Simulation summary

- In₂Co₄Y₂La (space group C2/m): r²SCAN spin polarisation in the vicinity of the Fermi level -29.40 %, maximum local spin moment 1.676 Bohr magnetons
- Cu₅Ni₃Pt₂ (space group P6̄m2), Au dopant on a Pt site (AuPt), x_Au = 25%: HISS (remark: doubtful) spin polarisation in the vicinity of the Fermi level 11.10 %